Calculated properties

amorphous Si88H12 at 2.099 g/cm³ / r²SCAN+rVV10 (remark: a learned potential made the glass) / harmonic heat capacity (100 K): 0.305 J/(g K) / harmonic heat capacity (150 K): 0.478 J/(g K) / harmonic heat capacity (200 K): 0.609 J/(g K) / harmonic heat capacity (250 K): 0.700 J/(g K) / harmonic heat capacity (300 K): 0.764 J/(g K) / harmonic heat capacity (400 K): 0.841 J/(g K)
cubic K₂NaYF₆, electrons / r²SCAN with spin–orbit coupling / Seebeck coefficient at 300 K (doping 1e+18 per cm³): -420 μV/K / Seebeck coefficient at 300 K (doping 1e+19 per cm³): -227 μV/K / Seebeck coefficient at 300 K (doping 1e+20 per cm³): -76 μV/K
tetragonal Tl₂AgScF₆ (No. 87) / hybrid DFT (HSE06) / theoretical band gap: 4.40 eV
MgAgAlTe3 (Cm) / DFT (r2SCAN) / hole mass (harmonic mean over directions): 0.658 m_e
monoclinic Rb(O₂)₃ (No. 15) / hybrid DFT (HSE06) / sizes of the largest moments within atomic spheres (O): 0.51 μB
monoclinic C₁₆H₁₄CaN₂O₄ (No. 15) / r²SCAN+rVV10 / field gradient Vzz (Ca): -0.77 ×10²¹ V/m² / field gradient's asymmetry (Ca): 0.02 / quadrupole coupling size (Ca): 0.755 MHz / highest NQR line (Ca): 0.162 MHz / field gradient Vzz (N): -8.98 ×10²¹ V/m² / field gradient's asymmetry (N): 0.21
beta-BaCu₄S₃ / DFT (r2SCAN) / nearest neighbours (Cu–S): 2.26 Å / nearest neighbours (Ba–S): 3.19 Å
Mg5ZnGa4 (P4/mmm) / DFT (r2SCAN) / permittivity at 633 nm (ε1): -24 / permittivity at 633 nm (ε2): 4.4
cubic Fr₂TlInF₆ (No. 225), neutral Tl vacancy, under thallium-rich conditions / DFT (r2SCAN) / formation energy: 2.99 eV
triclinic Al₁₇O₂₁N₃ (No. 1), electrons / r²SCAN with spin–orbit coupling / highest power factor over relaxation time (300 K): 2.6 ×10¹⁰ W/(m K² s) / highest power factor over relaxation time (600 K): 7.2 ×10¹⁰ W/(m K² s) / highest power factor over relaxation time (900 K): 13 ×10¹⁰ W/(m K² s)
monoclinic SrCrF₆ (No. 12) / r²SCAN+U shifted to the HSE06 gap / onset of direct absorption at 1 per μm: 3.19 eV / theoretical onset above band gap: 0.21 eV / onset of direct absorption at 10 per μm: 4.86 eV / direct absorption at 589 nm: 0.00 per μm / efficiency of an ideal solar cell 0.5 μm thick by direct absorption: 2.1 %
KAu5 (P6/mmm) / PBEsol with spin–orbit coupling / plasma energy: 5.1 eV / root mean square Fermi speed: 0.93 ×10⁶ m/s / coupling weighted logarithmic mean phonon energy: 7.9 meV / coupling weighted root mean square phonon energy: 9.2 meV / lambda times mean square phonon energy: 21 meV² / phonon energy below which half of lambda lies: 7.5 meV
LiLa2VO6 (P-1), at 600 K / DFT (r2SCAN) / lattice thermal conductivity: 2.3 W/(m K) / isotopically pure lattice thermal conductivity: 2.3 W/(m K) / lattice thermal conductivity in 100 nm grains: 2.0 W/(m K) / lattice thermal diffusivity: 0.83 mm²/s / isochoric heat capacity: 2.74 MJ/(m³ K) / heat capacity weighted anharmonic linewidth percent of frequency: 4.7
V (Im-3m), (211) surface / DFT (r2SCAN) / surface energy: 2.97 J/m2; vs observed: V (bcc, Im-3m): mean surface energy 2.5 J/m²
trigonal YScTeO₆ (No. 163) / DFT (r2SCAN) / energy above hull: 33 meV/atom / cohesive energy: 5.76 eV/atom / density: 5.11 g/cm³ / formation energy with spin-orbit coupling: -2.702 eV/atom
triclinic NbSe₂Cl₂ (No. 2) / HSE06 with spin–orbit coupling / undoped Seebeck coefficient (900 K): -314 μV/K